DFT results

hexagonal LiBaAs (space group P-6m2, hexagonal)
functional: r²SCAN+rVV10
energy above hull (E_hull): 44 meV atom⁻¹
cohesive energy per atom: 3.45 eV atom⁻¹
D_calc: 4.53 g/cm^3